{"compound": "Lu0.7In1.3Si2O7", "space_group": "C2/m, No. 12", "system": "chemically disordered alloy", "method": "DFT-r2SCAN", "mixing energy [meV per atom]": 3.5, "Ω (regular solution model) [eV per shared site]": 0.085, "calculated density [g/cm^3]": 5.45, "relative volume deviation from Vegard's law [%]": 0.0}
{"compound": "Ti3Al0.25In0.75C", "space_group": "Pm-3m, No. 221", "system": "chemically disordered alloy", "method": "DFT-r2SCAN", "mixing energy [meV per atom]": -2.0, "Ω (regular solution model) [eV per shared site]": -0.053, "calculated density [g/cm^3]": 5.51, "relative volume deviation from Vegard's law [%]": 0.0}
{"compound": "Co21Ga0.5Cr1.5B6", "space_group": "Fm-3m, No. 225", "system": "chemically disordered alloy", "method": "DFT-r2SCAN", "mixing energy [meV per atom]": -1.9, "Ω (regular solution model) [eV per shared site]": -0.146, "net spin magnetic moment per atom [μB/atom]": 0.84, "calculated density [g/cm^3]": 8.38, "relative volume deviation from Vegard's law [%]": 0.0}
{"compound": "Ru0.25Ir0.75O2", "space_group": "P4_2/mnm, No. 136", "system": "chemically disordered alloy", "method": "DFT-r2SCAN", "mixing energy [meV per atom]": -6.4, "Ω (regular solution model) [eV per shared site]": -0.102, "net spin magnetic moment per atom [μB/atom]": 0.00, "calculated density [g/cm^3]": 10.55, "relative volume deviation from Vegard's law [%]": -0.1}
{"compound": "Y0.5Gd0.5TiO3", "space_group": "Pnma, No. 62", "system": "chemically disordered alloy", "method": "r2SCAN+U", "mixing energy [meV per atom]": 0.6, "Ω (regular solution model) [eV per shared site]": 0.012, "net spin magnetic moment per atom [μB/atom]": 0.50, "calculated density [g/cm^3]": 6.19, "relative volume deviation from Vegard's law [%]": 0.0}
{"compound": "Ta0.25V1.75O5", "space_group": "C2/c, No. 15", "system": "chemically disordered alloy", "method": "DFT-r2SCAN", "mixing energy [meV per atom]": 6.9, "Ω (regular solution model) [eV per shared site]": 0.220, "calculated density [g/cm^3]": 4.86, "relative volume deviation from Vegard's law [%]": 0.6}
{"compound": "Zr1.875Rh1.125N4", "space_group": "Pnma, No. 62", "system": "chemically disordered alloy", "method": "DFT-r2SCAN", "mixing energy [meV per atom]": 100.7, "Ω (regular solution model) [eV per shared site]": 1.003, "net spin magnetic moment per atom [μB/atom]": 0.06, "calculated density [g/cm^3]": 7.04, "relative volume deviation from Vegard's law [%]": -0.7}